DFT results

Calculations on Al2 Cr3 Cu1 S8 (R3m) (absolute temperature 300 K) with r2SCAN yield a frequency at which the normalised accumulated lattice thermal conductivity reaches 50% of 47 cm⁻¹ and a frequency at which the normalised accumulated lattice thermal conductivity reaches 90% of 103 cm⁻¹.
Calculations on Ge4 Ni4 Sr3 (Immm) with r2SCAN yield a spectral extent of optical hyperbolicity of 0.00 eV and an absorptive part ε$_{2}$ of the interband dielectric function averaged from 800 to 2500 nm of 30.